Within r²SCAN+rVV10, hexagonal LaAu3(CN)6·3H2O (P63/mcm, No. 193) is found to have a field gradient Vzz (O) of -14.7 ×10²¹ V/m², a field gradient's asymmetry (O) of 0.70, a quadrupole coupling size (O) of 9.10 MHz, a highest NQR line (O) of 2.53 MHz, a field gradient Vzz (N) of -6.78 ×10²¹ V/m² and a field gradient's asymmetry (N) of 0.08. Within r²SCAN+rVV10, trigonal RuMgCsCl6 (P312, No. 149) is found to have a field gradient Vzz (Cs) of -8.91 ×10²¹ V/m², a field gradient's asymmetry (Cs) of 0.01, a quadrupole coupling size (Cs) of 0.739 MHz, a highest NQR line (Cs) of 0.158 MHz, a field gradient Vzz (Mg) of 0.23 ×10²¹ V/m² and a field gradient's asymmetry (Mg) of 0.49.